Calculated properties

Crystal	Space group	Method	Result
trigonal Zn2Cr4CAs	P-3m1, No. 164	DFT (PBEsol)	unit-cell volume (Z = 1) 95.12 Å³
hexagonal ZnCaSi	P6_3/mmc, No. 194	DFT (r2SCAN)	volume of the conventional unit cell 255.7 Å³; number of atoms in the cell 12; volume per atom 21.31 Å³
orthorhombic CoVGe	Pnma, No. 62	DFT (r2SCAN)	unit cell volume 155.6 Å³; number of atoms in the cell 12
tetragonal LaB2C2	P4/mbm, No. 127	DFT (PBE)	unit cell volume (10 atoms) 116.3 Å³
tetragonal TaZr4ScSi4	P4/m, No. 83	MS1	unit cell volume (10 atoms) 182.0 Å³; volume per atom 18.20 Å³
rhombohedral SnLa2PbO6	R3, No. 146	HSEsol+SOC	volume of the unit cell (hexagonal axes, Z = 3) 476.3 Å³
FeSi-type RuSi	P213	PET-MAD-S 1.6+D3(BJ) (machine-learned potential)	cell volume (Z = 4) 102.9 Å³
VNi2Zn	P4/mmm	MACE-MPA-0 (machine-learned potential)	volume of the conventional unit cell (Z = 1) 48.39 Å³; volume per atom 12.10 Å³
cubic SnPdCu2	Fm-3m, No. 225	SevenNet-l3i5 (machine-learned potential)	cell volume V 241.6 Å³; number of formula units Z 4
tetragonal NbTaP2	P4/mmm, No. 123	optB88-vdW	conventional cell volume 65.75 Å³; number of formula units Z 1
cubic PbSn3Te4	Pm-3m, No. 221	DFT (PBE)	unit cell volume 268.7 Å³; number of atoms in the cell 8; volume per atom 33.59 Å³
L12 LuAl3	Pm-3m	PW91	volume of the conventional unit cell 73.70 Å³; number of formula units Z 1; volume per atom 18.43 Å³
monoclinic Al4InAs4Sb	Cm, No. 8	optPBE-vdW	unit-cell volume (20 atoms) 524.4 Å³; volume per atom 26.22 Å³
rhombohedral CrHf3N4	R-3m, No. 166	DFT (PBEsol)	cell volume (hexagonal axes) 253.7 Å³; number of atoms in the cell 24
rhombohedral CrSiTe3	R-3, No. 148	HSE06+D3(BJ)	cell volume (hexagonal axes) 769.4 Å³; number of atoms in the cell 30; volume per atom 25.65 Å³
monoclinic Rh7La3As4	C2/m, No. 12	DFT (r2SCAN)	volume of the unit cell (28 atoms) 506.8 Å³
tetragonal ZnLa2As4	P-4m2, No. 115	DFT (r2SCAN)	cell volume V (Z = 1) 167.7 Å³
orthorhombic NiYB2	Pnma, No. 62	DFT (r2SCAN)	volume of the unit cell 187.0 Å³; number of atoms in the cell 16
monoclinic Ga4VTa3	Cm, No. 8	DFT (PBEsol)	cell volume (16 atoms) 248.4 Å³
cubic AlIrHfMg	F-43m, No. 216	hybrid DFT (HSE06)	conventional cell volume (16 atoms) 265.4 Å³
B19 TiPt	Pmma	BLYP	volume of the conventional unit cell (4 atoms) 65.82 Å³
monoclinic Na6Si2O7	C2/m, No. 12	DFT (PBEsol)	conventional cell volume 1278 Å³; number of atoms in the cell 90
Rb2MoO4	Pnma	DFT (PBEsol)	unit cell volume (Z = 4) 572.0 Å³
rhombohedral ZnTiVP3O12	R3c, No. 161	r2SCAN+U	cell volume V (hexagonal axes) 1302 Å³; number of formula units Z 6; volume per atom 12.06 Å³